| formula | symmetry | theory | result |
|---|---|---|---|
| WFr₂Br₆ | Fm3̄m, no. 225 | r2SCAN+U+rVV10 | sizes of spin moments (with spin-orbit coupling, W) 1.38 μB |
| RaEu2F8 | C2/m | DFT (r2SCAN) | sizes of spin moments (with spin-orbit coupling, Eu) 5.87 μB |